At the DFT-r2SCAN level, interstitial N in Pt9Zn2Sb (space group P4/mmm) shows an interstitial nitrogen binding energy of -2.41 eV, a relaxation volume of one N interstitial of 11.8 Å^3 and a net spin moment change of the simulation cell after inserting one nitrogen atom of 0.00 μ_B.